Computed values

We ran HSE12 on C2TiZr2 (space group Immm) and found that its density of states within about 0.2 eV of the Fermi energy is 0.353 states/eV per atom.

When AuCuGa (space group P42/mmc) is calculated with r²SCAN, the EFG tensor eigenvalue V_zz for Cu is -1.29 ×10²¹ V/m², the quadrupole asymmetry parameter for copper is 0.00, the absolute value of the nuclear quadrupole coupling constant of copper is 6.86 MHz, the highest nuclear quadrupole resonance frequency of copper is 3.43 MHz, the EFG tensor eigenvalue V_zz for Ga is 15.7 ×10²¹ V/m² and the quadrupole asymmetry parameter for gallium is 0.23.

We ran r2SCAN+rVV10 on BiCoY3 (space group P21/m) and found that its volume magnetization μ_0M is 0.20 T and its electron spin polarisation at ε_F is 21 %.

We ran r²SCAN on Cs4EuMg3F12 (space group R-3m) and found that its valence-band separation E_v1 − E_v2 within the VBM spin channel is 0.00 eV.

When CrSnO2 (space group R-3m) is calculated with r2SCAN+U, the D(E_F) with spin-orbit interaction is 0.10 per eV per atom.

We ran r²SCAN on Au10Cu2La (space group Fmmm) and found that its mean net atomic charge of La from Bader analysis is 1.81 e, its mean net atomic charge of Cu from Bader analysis is 0.33 e and its mean net atomic charge of Au from Bader analysis is -0.25 e.

When Li at the Cd position (LiCd) in AsCdGaS (space group R3m) is calculated with DD-RSH-CAM (remark: further charges may be stable), the E(0/-) - E_VBM is 0.17 eV and the E_CBM - E(0/-) is 1.46 eV.

When Ta3NbRh4 (space group I4/mmm) is calculated with PET-OMat-S (machine-learned potential), the lowest zone-center optical phonon frequency (negative if imaginary) is 61.91 cm^-1.

When Pnma PtSi(100) on Cmcm SnSe(010) is calculated with r2SCAN+rVV10 with HSE06 band edges (remark: this method failed a lab check: a barrier's change between two metals on one substrate), the φ_Bn is 0.35 eV and the φ_Bp is 0.14 eV.

We ran r²SCAN on CuNiSe2 (space group P-1) and found that its absolute value of the nuclear quadrupole coupling constant of nickel is 10.9 MHz and its highest nuclear quadrupole resonance frequency of nickel is 6.23 MHz.

When BaLa4O13Si3 (space group P63) is calculated with r²SCAN, the D_calc is 5.38 g/cm3, the energy above the lowest-energy combination of other phases is -23 meV/atom and the cohesive energy of the solid is 6.81 eV/atom.

We ran r2SCAN with HSE06 band edges on N at the O position (NO) in Ca4O9Ta2 (space group P21/c) (atomic position 4e: 0.48, 0.21, 0.22) (remark: further charges may be stable) and found that its E(3+/2+) - E_VBM is 1.21 eV, its E_CBM - E(3+/2+) is 4.37 eV, its E(2+/+) - E_VBM is 2.04 eV, its E_CBM - E(2+/+) is 3.54 eV, its E(+/0) - E_VBM is 2.13 eV and its E_CBM - E(+/0) is 3.45 eV.

We ran r²SCAN on BaCu2(PO4)2·H2O (space group P212121) and found that its DOS effective mass m_d* of the conduction band is 8.8 m_e, its effective density of states at the conduction band edge at room temperature is 6.5e+20 cm^-3, its energy offset of the next same-spin conduction band is 0.00 eV, its hole effective mass is 42 m_e, its hole DOS mass m_dh is 13 m_e and its effective valence band density of states (300 K) is 1.1e+21 cm^-3.

When Au10BaLa (space group Pmmm) is calculated with r²SCAN, the Drude plasma frequency is 4.72 eV, the Fermi velocity v_F (rms) is 6.03 ×10⁵ m/s, the λ × ρ_0 is 15.2 ×10⁻¹⁶ Ω m², the lowest free-carrier plasma energy is 3.42 eV, the maximum Drude plasma frequency is 6.55 eV and the best-axis ρλ is 9.17 ×10⁻¹⁶ Ω m².

We ran r²SCAN on Al5IrPa (space group P4/mmm) and found that its ε″ (interband, 0.5 eV) is 31, its ε″ (interband, 0.75 eV) is 23, its ε″ (interband, 1 eV) is 20, its ε″ (interband, 1.25 eV) is 27, its ε″ (interband, 1.5 eV) is 25 and its ε″ (interband, 2 eV) is 22.

We ran r²SCAN on EuHIO (space group C2/m) and found that its valence-band separation E_v1 − E_v2 within the VBM spin channel is 0.00 eV.